{"formula": "CaPtN", "sg": "#131", "xc": "r2SCAN", "interband imaginary permittivity ε″ at 3 eV": 5.1, "interband imaginary permittivity ε″ at 5 eV": 3.3}
{"formula": "FeHfF6", "sg": "#71", "xc": "r2SCAN+U", "slope of Eg versus pressure [meV/GPa]": -18.6, "calculated hydrostatic deformation potential of the gap (dE_g/dlnV) [eV]": 1.56, "calculated volume deformation potential of the minimum direct band gap [eV]": 1.38, "d(log moment)/d(log volume)": 0.00, "bulk modulus B [GPa]": 84.1}
{"formula": "Y3PtSi3", "sg": "#12", "xc": "r2SCAN", "D(EF) with spin-orbit interaction [per eV per atom]": 0.53, "cohesive energy Ec including the spin-orbit interaction [eV atom⁻¹]": 5.53}
{"formula": "LaCoAl4Ge2", "sg": "#166", "xc": "LDA", "DOS within ~0.2 eV of EF [states/eV per atom]": 0.382}
{"formula": "film of tetragonal Nb4O5 (100) on cubic CoGa (110)", "xc": "r2SCAN+rVV10", "work of interfacial separation [J/m^2]": 3.33, "shortest interatomic distance across the interface [Å]": 2.04, "contact potential difference Φ(film) − Φ(substrate) [eV]": -1.22}
{"formula": "Ta2Ru3Ga", "sg": "#65", "case": "Mössbauer signal from 99Ru nuclei", "xc": "r2SCAN", "⟨δ⟩ relative to Ru metal [mm/s]": -0.24}
{"formula": "TaPd2Pt", "sg": "#119", "xc": "r2SCAN", "bulk modulus B0 [GPa]": 251}
{"formula": "Tl2HfI2Br4", "sg": "#12", "xc": "r2SCAN+rVV10 shifted to the HSE06 gap", "refractive index nb at 589 nm": 2.31, "principal refractive index at 589 nm (8° from a)": 2.31, "refractive index at 589 nm for light polarized nearly perpendicular to the ab plane": 2.33}